Calculated properties

[r2SCAN+SOC] RuCu2Al (Fm-3m, #225), on the lattice of ZrCu2Al: N(E) within ~0.2 eV of EF = 0.688 states/eV per atom, mean Fermi speed = 3.328 10⁵ m/s
[PET-OMAD-S (machine-learned potential)] antifluorite Be2C: B0 = 195 GPa
[DFT (r2SCAN)] SrZn2As2 (P-3m1, #164): net spin moment = 0.00 μB/atom
[DFT (PBEsol)] Ca3PCl3 (Pm-3m, #221), -3% biaxial strain in the (001) plane (remark: without LO-TO splitting): maximum zone-center phonon frequency (no LO-TO splitting) = 328 1/cm